DFT results

Calculations on WO3 in Pm-3m with r²SCAN yield a volume of the conventional unit cell of 54.80 Å³ and a number of atoms in the cell of 4.
Calculations on Cu₂Ni in Cmcm, no. 63 with EAM (force field) yield a unit cell volume of 140.6 Å³ and a number of formula units Z of 4.